DFT results

Formula  Space group  System  Functional  Remark  Result  experiment
LiBi  P4/mmm  +2.4% uniaxial strain along [100]  MACE-MPA-0 (machine-learned potential)  -  lowest optical phonon at the zone centre (negative if imaginary) 162.4 cm⁻¹  -
β-cobalt monoaluminide  -  -  LDA  -  volume 10.9 Å³ per atom  -
zircon-type erbium vanadate  -  -  r2SCAN  -  electronic permittivity 4.01; lowest optical vibration 95 cm⁻¹; highest vibration at Γ, with the longitudinal shift 974 cm⁻¹; width of negative permittivity between 770 and 1250 cm⁻¹ 117 cm⁻¹  -
gamma titanium monoaluminide  -  at 4 GPa  PBE  -  lowest optical phonon at the zone centre (negative if imaginary) 275.4 cm⁻¹  -
Ti2Cd5Zn2B2  P-6m2  -  r2SCAN  -  shear modulus 48 GPa; Young's modulus 121 GPa  -
CaRu2Ge2  I4/mmm  -  PBEsol  -  volume 17.7 Å³ per atom  -
ordered Ga0.5Al0.5N  P3m1  -  PBEsol  -  volume 10.9 Å³ per atom  -
LuHfNbO6  P-1  -  r2SCAN+rVV10  -  density 8.39 g/cm³; energy above competing phases 77 meV/atom; cohesive energy 7.44 eV/atom  -
VRuSi  F-43m  -  r2SCAN  -  density of states within about 0.2 eV of the Fermi level 1.431 states/eV per atom; mean Fermi velocity 2.394 10⁵ m/s; shear modulus (Hill average) 33.09 GPa; Young's modulus (Hill average) 94.00 GPa; elastic constant C11 232.7 GPa; elastic constant C12 178.8 GPa  -
Ba2NCl  R-3m  -  PBEsol  -  density 4.991 g/cm³; mean distance to the nearest neighbour 2.897 Å; lattice constant a 4.060 Å; lattice constant c 22.66 Å; mean distance from the Ba site to its 3 nearest neighbours 2.767 Å  -
AgPtAsS2  Cmc2_1  -  HSE06  -  calculated least direct gap 1.14 eV  -
Na2CoF6  P21/c  -  r2SCAN+U  the magnetic order is undecided  largest atomic moment 0.90 μB; magnetisation 0.10 T; lead of parallel spins over the best other order 0.0 meV per magnetic atom  -
double perovskite Ba2CaMoO6  -  -  HSE06  -  calculated least direct gap 3.51 eV  -
CsRb2OCl  I4/mcm  -  PBEsol  -  formation energy -1.37 eV per atom  -
MgSb2  I4/mcm  -  MACE-MPA-0 (machine-learned potential)  -  lowest optical phonon at the zone centre (negative if imaginary) -45.33 cm⁻¹  -
GaAs with Be impurities at 10^18.5 cm⁻³, grown at 520 °C under conditions corresponding to 0.5 on a scale from anion-poor (0) to anion-rich (1)  -  -  VASP (PBEsol)  -  log10 of the holes per cm³ 18.50; supersaturation -0.642 eV  -
FeVCl2F4  P4_2nm  -  r2SCAN+U  -  formation energy -2.33 eV per atom  -
BiSbSe3  -  ultrathin sheet  PBEsol  -  ionization potential 5.62 eV  -
BiOF (bismuthyl fluoride)  P31m  -  HSE06  -  calculated band gap 2.60 eV  BiOF (P4/nmm): band gap 3.4 eV
Zn4S3Se  P3m1  -  PBEsol  -  static dielectric constant 9.3  -
zinc-blende AlP  F-43m  +0.8% uniaxial strain along [110]  PBEsol+D3  -  volume 20.5 Å³ per atom  -
GaAl2As3  P3m1  -  PET-OMAD-S (machine-learned potential)  -  volume 22.8 Å³ per atom  -
KNbF6 (potassium hexafluoroniobate(V))  Cmcm  -  PBE  -  formation energy -3.17 eV per atom  -
rock-salt magnesium monoxide  -  -1.6% uniaxial strain along [001]  PBEsol  -  hole mass (harmonic mean over directions) 0.842 m_e; energy relative to the unstrained cell 2.172 meV/atom; uniaxial stress, positive in tension -4.534 GPa  -